Q: What does r2SCAN+rVV10 with HSE06 band edges give for Al2Ge2O7 (100) deposited on Ca3BN3 (110)?
A: The ΔEv (Al2Ge2O7 relative to Ca3BN3) is -2.98 eV and the ΔEc (Al2Ge2O7 relative to Ca3BN3) is 1.39 eV.

Task: estimate the PBEsol result for In2SbAs (P-6m2) (at 1 GPa).
Answer: mean density of states in a window of roughly ±0.4 eV centred on EF 0.443 states/eV per atom

Task: estimate the r2SCAN with HSE06 band edges result for O(i) in fergusonite lanthanum orthoniobate (in the growth that favours it most) (remark: further charges may be stable).
Answer: energy of defect formation with the Fermi level at the gap centre 1.64 eV

Task: estimate the r2SCAN result for substitutional Al on the Ge site at the TiGe2(010)/Ge(001) interface (1.24×10¹⁴ per cm²) (remark: the Fermi level reaches a band edge; an idealized interface; this method failed its lab check).
Answer: change in n-type Schottky barrier height (doped − undoped) 0.08 eV

Task: estimate the r2SCAN result for Zr2TeSe (P4mm).
Answer: unscreened plasma frequency 1.97 eV, root mean square (RMS) electron velocity on the Fermi surface 2.37 ×10⁵ m/s, ρλ 34.7 ×10⁻¹⁶ Ω m², min. plasma freq. 0.75 eV, maximum plasma frequency 2.36 eV and ρλ along the most favorable axis 24.9 ×10⁻¹⁶ Ω m²

Task: estimate the PBEsol result for Hf5Si4 (P4_12_12).
Answer: V/N 17.4 A^3/atom

Q: What does r2SCAN give for GaInTeO6 (P-31c) (at 300 K)?
A: The lattice thermal conductivity κL of an individual 100 nm crystallite along the a axis is 8.0 W/mK, the single-grain lattice thermal conductivity κl (b axis, 100 nm grain) is 8.0 W/mK and the c-axis κph within one 100 nm crystallite is 7.4 W/mK.

Q: What does r2SCAN give for effenbergerite (Han blue)?
A: The CBM effective mass is 47.00 m_0.

Task: estimate the HSE06 result for PtPdNi (Cmcm).
Answer: calculated electronic band gap 0.00 eV

Q: What does r2SCAN give for CuPdSc (I4mm)?
A: The V/N is 15.8 A^3/atom.

Q: What does r2SCAN give for Hg2P3Cl (C2/c)?
A: The Hg-projected mean phonon frequency is 68 cm^-1, the P-projected mean phonon frequency is 312 cm^-1 and the Cl-projected mean phonon frequency is 115 cm^-1.

Task: estimate the SevenNet-0 (machine-learned potential) result for Be4Se3O (P-43m).
Answer: V/N 14.3 A^3/atom

Task: estimate the r2SCAN+U result for V2AsO6 (Pc).
Answer: elastic shear modulus 129 GPa and elastic modulus 328 GPa

Task: estimate the r2SCAN+rVV10 with HSE06 band edges result for F-43m BeSe(110) on F-43m BN(110).
Answer: ΔEv (BeSe relative to BN) 1.56 eV and ΔEc (BeSe relative to BN) -0.896 eV

Task: estimate the r2SCAN result for Sc3Na2KSe6 (Cm).
Answer: lowest zone-center optical phonon frequency (negative if imaginary) 99.59 cm^-1, average high-frequency dielectric constant 6.067 and isotropically averaged refractive index n(λ → ∞) 2.463

Task: estimate the PBEsol result for SnZnCl6 (P3).
Answer: formation energy from the elements -0.96 eV per atom

Task: estimate the r2SCAN result for BaAu9Sb2 (R-3m).
Answer: Ba-site Vzz 12.2 ×10²¹ V/m², asymmetry parameter of the electric field gradient at Ba 0.00, size of the Ba NMR quadrupolar coupling CQ 69.4 MHz, highest pure quadrupole resonance frequency of barium 34.7 MHz, Sb-site Vzz -7.86 ×10²¹ V/m² and asymmetry parameter of the electric field gradient at Sb 0.00

Q: What does r2SCAN give for Cu3O4 (P2_1/c)?
A: The current spin polarization along the optimal direction is 0.00 %, the maximum altermagnetic spin splitting is 0.00 eV, the mean altermagnetic spin-splitting energy ⟨ΔE⟩ is 0.000 eV and the stabilization energy of the best altermagnetic state over the best non-altermagnetic state is -8.2 meV per magnetic atom.

Q: What does r2SCAN+U give for vanadium(III) metaphosphate (Cc)?
A: The elastic shear modulus is 45.8 GPa, the elastic modulus is 109 GPa, the Poisson ratio (ν) is 0.19, the mass density is 2.95 g/cm³, the bulk modulus B is 56.6 GPa and the universal anisotropy is 0.25.

Task: estimate the r2SCAN+rVV10 with HSE06 band edges result for Te(Se) in Al2TeSe2 (I4_1md) (remark: further charges may be stable).
Answer: PL FWHM (300 K, hole capture, initial charge -2) 0.55 eV

Q: What does r2SCAN give for V2FeSe4 (Cm)?
A: The elastic shear modulus is 44.0 GPa, the elastic modulus is 109 GPa, the Poisson ratio (ν) is 0.23, the mass density is 5.85 g/cm³, the bulk modulus B is 67.4 GPa and the universal anisotropy is 0.11.

Q: What does HSE06 give for ScHg2RbTe4 (I222)?
A: The V/N is 40.9 A^3/atom.

Q: What does r2SCAN give for MgGeSiO5 (C2/c)?
A: The band gap pressure coefficient is 62.1 meV/GPa, the calculated band gap volume deformation potential is -11.5 eV, the calculated dE_g^dir/d ln V is -11.4 eV and the bulk modulus B is 185 GPa.

Task: estimate the r2SCAN+rVV10 result for the ScPt3 (100)/RuSb2 (010) interface, lattice match 2.
Answer: minimum interfacial distance 2.57 Å and potential step due to the interface dipole 0.542 eV

Task: estimate the r2SCAN+D3(BJ) result for Li2H6S3O (Cm) (remark: doubtful).
Answer: harmonic mean of the directional hole effective masses 2.084 m_0

Task: estimate the r2SCAN+rVV10 result for C6H7NO2 (P-1).
Answer: calculated electronic band gap 3.96 eV

Task: estimate the r2SCAN + spin-orbit coupling result for holes in YTiO3F (C2/m).
Answer: 900 K Seebeck coefficient when doped to 1e+18 carriers per cubic centimeter 865 μV/K, 900 K Seebeck coefficient when doped to 1e+19 carriers per cubic centimeter 667 μV/K, 900 K Seebeck coefficient when doped to 1e+20 carriers per cubic centimeter 468 μV/K and 900 K Seebeck coefficient when doped to 1e+21 carriers per cubic centimeter 270 μV/K

Q: What does r2SCAN+rVV10 give for C3AsN3F8(110) (C2/c)?
A: The surface energy per unit area is 0.11 J/m².

Q: What does rVV10 give for Pb2As2STe4 (R3m)?
A: The V/N is 31.2 A^3/atom.

Q: What does r2SCAN+rVV10 give for InBiO2 (P2_1/m)?
A: The formation energy from the elements is -1.33 eV per atom.

Task: estimate the r2SCAN+rVV10 result for AlCuSrTe3 (P2_1/m).
Answer: convex hull distance ΔE_hull 93 meV per atom, atomisation energy per atom 3.74 eV per atom, mass density 5.67 g/cm³ and heat of formation with spin-orbit effects included -0.844 eV per atom

Task: estimate the HSE06 result for MnCu2Cs3Br9 (P-3m1).
Answer: calculated energy gap for one spin direction 3.62 eV